DFT results

## VMoB4 (P21/m)
r²SCAN results
magnetic moment: 0.00 μB/formula unit

## CsLiGa2S2Cl4 (P1)
HSE results
magnetic moment: 0.00 μB/formula unit

## As8Ga3V3 (P-6)
r²SCAN+rVV10 results
remark: another spin order may be lower
magnetic moment: 1.05 μB/formula unit

## CsBaCr3F12 (C2/c)
r²SCAN+U results
magnetic moment: 0.00 μB/formula unit

## BiRh3S6 (P6_3/m)
r²SCAN+rVV10 results
magnetic moment: 0.00 μB/formula unit

## CrN2Ta (P-6)
r²SCAN+rVV10 results
remark: another spin order may be lower
magnetic moment: 1.33 μB/formula unit

## Ag2Se5Sr2U (C2/m)
r²SCAN+rVV10 results
magnetic moment: 0.00 μB/formula unit

## CsNO3 (R3m)
r²SCAN+rVV10 results
magnetic moment: 0.00 μB/formula unit

## AlCoGe (P4/nmm)
LDA results
magnetic moment: 0.00 μB/formula unit

## GaMo4S8 (F-43m)
r²SCAN-L results
magnetic moment: 1.00 μB/formula unit

## CaCl2 (P-62m)
r²SCAN+rVV10 results
magnetic moment: 0.00 μB/formula unit

## Cu15ISn16 (R-3m)
r²SCAN+rVV10 results
magnetic moment: 0.00 μB/formula unit

## As2K3Tb (P-3m1)
r²SCAN+rVV10 results
remark: 4f moments left out
magnetic moment: 0.00 μB/formula unit

## Sc3InO (Pm-3m)
r²SCAN results
magnetic moment: 0.00 μB/formula unit

## MnTiF6 (Fm-3m)
r²SCAN+rVV10 results
remark: other calculations of this phase find no net moment
magnetic moment: 5.00 μB/formula unit

## CdNi11O16 (P-4m2)
PBE+U results
remark: another spin order may be lower
magnetic moment: 1.99 μB/formula unit

## Al2CrMn (P4/mmm)
HSE results
remark: another spin order may be lower
magnetic moment: 7.17 μB/formula unit

## KNa2As (Pmmn)
r²SCAN+rVV10 results
magnetic moment: 0.00 μB/formula unit

## EuSO4 (F-43m)
r²SCAN results
magnetic moment: 7.00 μB/formula unit

## Cs3HI2 (Amm2)
r²SCAN+rVV10 results
magnetic moment: 0.00 μB/formula unit

## Co4Fe2InPb (R-3m)
GGA-PBE results
remark: another spin order may be lower
magnetic moment: 11.00 μB/formula unit

## Pb2S3Tl2 (R-3m)
rev-vdW-DF2 results
magnetic moment: 0.00 μB/formula unit

## Mo3N4 (P2_1/c)
r²SCAN results
magnetic moment: 0.00 μB/formula unit

## CoFe2Pt2Ru3 (Pmm2)
GGA-PBE results
remark: another spin order may be lower
magnetic moment: 5.99 μB/formula unit

## MoO3 (P6_3/m)
r²SCAN+U results
magnetic moment: 0.00 μB/formula unit

## BaEu3I8 (I4/mmm)
PBE+U results
remark: another spin order may be lower
magnetic moment: 21.0 μB/formula unit

## S2Sc4Si (Cmcm)
r²SCAN results
magnetic moment: 0.00 μB/formula unit

## CuF2 (Pbca)
r²SCAN+rVV10 results
magnetic moment: 0.00 μB/formula unit

## MoMn (R-3m)
r²SCAN results
magnetic moment: 0.00 μB/formula unit

## Cd2O5Te (P2_1/c)
r²SCAN results
magnetic moment: 0.00 μB/formula unit

## Br4FeNa (P4/mmm)
r²SCAN results
magnetic moment: 0.00 μB/formula unit

## GeMn2SiSr (Cmcm)
GGA-PBEsol results
remark: doubtful: it relaxed to a cell whose proportions differ from the given one's by over 8%; another spin order may be lower
magnetic moment: 3.95 μB/formula unit